Within DFT-HSE06, GeVO4 (space group Cmmm) is found to have a theoretical band gap E_g of 3.0 eV.
Within r2SCAN+rVV10, ordered Sr₃Sb₀.₅P₁.₅ (space group P2₁/m) is found to have a theoretical band gap E_g of 1.1 eV.